- trigonal Y2Cu6Al(10-10) surface (P-3m1), 13.9 Å thick film: BLYP (remark: doubtful: it includes the strain energy of another functional's geometry) surface energy 1.12 J/m2
- tetragonal Ag2CuAsSe4(101) surface (I-4): r2SCAN+rVV10 surface energy 0.39 J/m2
- KBeP3O9 (P212121), (101) surface: r2SCAN+rVV10 surface energy 0.69 J/m2
- cubic Ca6TiO8(210) surface (Fm-3m): r2SCAN surface energy 1.22 J/m2
- trigonal Mg8Cd2SeS9(10-10) surface (P3m1): r2SCAN surface energy 0.56 J/m2
- Li3AgS2 (Ibam), (011) surface: r2SCAN surface energy 0.60 J/m2
- tetragonal GeSiC(100) surface (I-4m2), 10.0 Å thick film: r2SCAN+D3(BJ) surface energy 1.50 J/m2
- hexagonal CaPt6Ga4(10-11) surface (P-6m2): r2SCAN surface energy 1.34 J/m2